Calculated properties

crystal; space group; method; number of electrons in occupied 3d states per Co atom; centre of gravity of the occupied Co 3d states with respect to the Fermi energy [eV]; number of electrons in occupied 4d states per Rh atom; centre of gravity of the occupied Rh 4d states with respect to the Fermi energy [eV]
RhCo₃; Pm3̄m; r²SCAN; 7.7; -2.93; 8.4; -3.16